First-principles data

Compound	Symmetry	Theory	E_f [eV/atom]
MnPtZn2	Fm-3m	r2SCAN	-0.46
calcite-type BO₃V	R-3c	BLYP	-2.44